formula, symmetry, theory, result
LiTl(IO3)4, P-1, r2SCAN+rVV10, valence-band hole effective mass at an angle of 30° to the reciprocal axis a* 2.3 m₀; mh* at 14° from [101] 4.1 m₀; effective hole mass at 24 degrees from the direction perpendicular to the a–c plane 7.7 m₀
Th2O(AsO3)(AsO4), Cm, r2SCAN meta-GGA, valence-band hole effective mass at an angle of 8° to the reciprocal axis a* 1.5 m₀; mh at 8° to [001] 9.7 m₀; mh* (∥ b) 20 m₀
nickel chromium oxide (NiCrO3), P-1, r2SCAN+U, mh at 15° to [001] 1.1 m₀; mh* at 17° from [1−11] 2.7 m₀; effective hole mass at 13 degrees from the direction perpendicular to the a–c plane 4.7 m₀
Rb(NH3)2F, C2/c, r2SCAN meta-GGA, mh* at 10° from [10−1] 1.8 m₀; mh* (∥ b) 5.7 m₀; mh* at 17° from [101] 6.7 m₀
potassium thallium indium bromide (KTl2In3Br6), C2/m, r2SCAN+rVV10, mh* (∥ b) 0.53 m₀; mh* (∥ c) 0.61 m₀; hole effective mass along a* 4.3 m₀
SrZnO2, P3121, r2SCAN meta-GGA, hole eff. mass (ab plane) 4.7 m₀; mh* (∥ c) 4.9 m₀
C7H5AlCl2O2, P-1, r2SCAN+rVV10, mh* along a 5.8 m₀; hole effective mass mh* at 5° from [010] 16 m₀
sodium neptunium tantalum nitride (Na3Np2TaN6), C2/m, r2SCAN meta-GGA, mh* (∥ b) 1.8 m₀; mh* along a 4.0 m₀
neodymium cobalt hydride (NdCoH6), R-3m, r2SCAN meta-GGA, hole eff. mass (ab plane) 7.6 m₀; mh* (∥ c) 8.2 m₀
Ag3UCl2F6, C2/m, r2SCAN+U, mh* at 11° from [101] 1.3 m₀; mh* (∥ b) 2.3 m₀; mh at 27° to [001] 6.8 m₀
lithium yttrium tin sulfide (Li3Y3SnS8), R-3m, r2SCAN meta-GGA, hole eff. mass (ab plane) 2.3 m₀; mh* (∥ c) 0.51 m₀
barium scandium iridium oxide (BaScIrO6), P312, r2SCAN meta-GGA, hole eff. mass (ab plane) 13 m₀; mh* (∥ c) 5.0 m₀